First-principles data

Q: What does RPBE give for Cd2Pd5Th (0 0 1) in I4/mmm?
A: The non-dissociative H2O adsorption energy with the RPBE functional is -0.18 eV.